Simulation summary

formula; symmetry; functional; bulk modulus B0 [GPa]
Cd2Mg3S3Se2; Imm2, #44; PET-OMAD-S (machine-learned potential); 53
Bi2Ge3O9; P63/m, #176; B3LYP; 34
Pd4H3; Cmmm, #65; PBEsol; 201
MnNbO4; I41md; r2SCAN+U; 185
RuNiMgGa; F-43m, #216; HSE06; 160
Ti7S12; P-1, #2; r2SCAN; 63
Ca3Mg4Ge4; Immm, #71; r2SCAN; 53
V2RhC; P63/mmc, #194; r2SCAN; 259